{"formula": "MgHgCl4", "sg": "#115", "xc": "PBE+D3(BJ)", "cell volume (6 atoms) [Å³]": 162.0}
{"formula": "NiSiSe", "sg": "#198", "xc": "DFT (r2SCAN)", "cell volume [Å³]": 184.7, "number of atoms in the cell": 12}
{"formula": "K3WO3F3", "sg": "#146", "xc": "DFT (PBEsol)", "cell volume V (hexagonal axes) [Å³]": 512.7, "number of formula units Z": 3, "volume per atom [Å³]": 17.09}
{"formula": "NaTaMoO6", "sg": "#1", "xc": "r2SCAN+U", "unit-cell volume (Z = 2) [Å³]": 229.0}
{"formula": "Zr2AlC MAX phase", "sg": "#194", "xc": "DFT (r2SCAN)", "conventional cell volume [Å³]": 139.1, "number of atoms in the cell": 8, "volume per atom [Å³]": 17.39}
{"formula": "BaZnGaAl2", "sg": "#107", "xc": "DFT (r2SCAN)", "unit cell volume (10 atoms) [Å³]": 222.2}
{"formula": "SrCaTi2O6", "sg": "Fm-3m", "xc": "DFT (r2SCAN)", "conventional cell volume [Å³]": 467.4, "number of atoms in the cell": 40}
{"formula": "Na3FeO4", "sg": "#31", "xc": "r2SCAN+U", "unit cell volume (16 atoms) [Å³]": 200.0, "volume per atom [Å³]": 12.50}
{"formula": "YScTe3", "sg": "#10", "xc": "r2SCAN+rVV10", "unit-cell volume [Å³]": 641.4, "number of formula units Z": 4}
{"formula": "Ca5Zn2O7", "sg": "#12", "xc": "DFT (PBEsol)", "unit cell volume [Å³]": 348.7, "number of formula units Z": 2, "volume per atom [Å³]": 12.45}
{"formula": "NiCrTe3", "sg": "#148", "xc": "DFT (r2SCAN)", "conventional cell volume (hexagonal axes, Z = 6) [Å³]": 714.0}
{"formula": "SrZnO2", "sg": "#62", "xc": "DFT (r2SCAN)", "unit cell volume (16 atoms) [Å³]": 220.0}